DFT results

orthorhombic In2Sr3As4 (Pnnm, orthorhombic) by r2SCAN+rVV10 => electric field gradient Vzz at In -3.93 ×10²¹ V/m², EFG asymmetry parameter η at the In site 0.62, magnitude of CQ(In) 73.4 MHz, In NQR frequency ν_NQR (highest line) 11.8 MHz
tetragonal CoZr10Sb5 (I422, tetragonal) by r²SCAN => g(EF) 0.51 per eV per atom
tetragonal PdIr3Sc4 (P4/mmm, tetragonal) by r²SCAN => modulus of rigidity 48.6 GPa, tensile modulus 133 GPa, Poisson ratio 0.37, calculated density 10.6 g/cc, bulk modulus 164 GPa, AU 2.2
tetragonal Bi2SnPd9 (P4/mmm, tetragonal) by r²SCAN => bulk elastic modulus 147 GPa